With r2SCAN, we obtain for Y2Mg3Cu [P63/mmc] an ε2^inter(3 eV) of 9.8 and an ε2^inter(5 eV) of 4.9.

Calculations on CaTi4Se8 (calcium titanium selenide) [R-3m] with r2SCAN yield a nearest-neighbour Ti–Se distance of 2.56 Å and a nearest-neighbour Ca–Se distance of 2.89 Å.